Simulation summary

Crystal, Space group, Method, Result
In3GaP3As, Amm2, r²SCAN, volume of the unit cell 399.4 Å³; number of atoms in the cell 16; volume per atom 24.96 Å³
AgMg2GaTe4, I-4, r2SCAN+rVV10, volume of the unit cell 508.6 Å³; number of formula units Z 2